Calculated properties

crystal, space group, functional, result
TlCuFe2S4, "Fmm2, No. 42", HSE06+D3, unit cell volume 824.0 Å³; number of formula units Z 4
NaAg2GaCl6, "R3, No. 146", GGA-PBEsol, "unit cell volume (hexagonal axes, Z = 3) 668.4 Å³"
KBiS2, "P-3m1, No. 164", PET-OMat-S+D3(BJ) (machine-learned potential), unit cell volume 107.6 Å³; number of formula units Z 1
WC-type TaN, -, r²SCAN+SOC, unit cell volume (Z = 1) 21.51 Å³; volume per atom 10.76 Å³
Co8O2(AsO6)(AsO4)2, "C2/m, No. 12", r²SCAN+U, unit cell volume 584.3 Å³; number of formula units Z 2
NiSbAsO6, "P312, No. 149", HSE, unit cell volume (Z = 1) 95.31 Å³
Au2RuMoO6, "P-1, No. 2", r²SCAN+U, unit cell volume (40 atoms) 516.0 Å³
Ge-IV, -, GFN1-xTB (tight binding), unit cell volume (16 atoms) 361.1 Å³
HfGeO4, "R-3m, No. 166", r²SCAN, "unit cell volume (hexagonal axes, Z = 3) 177.4 Å³"
BaPtTlSn2, "Imm2, No. 44", GGA-PBEsol, unit cell volume (10 atoms) 270.0 Å³; volume per atom 27.00 Å³
Mn2CuAl, P4mm, r²SCAN, unit cell volume (Z = 1) 53.84 Å³; volume per atom 13.46 Å³
Ru2Co2PdSi10, "R3m, No. 160", GGA-PBEsol, "unit cell volume (hexagonal axes, 45 atoms) 629.9 Å³; volume per atom 14.00 Å³"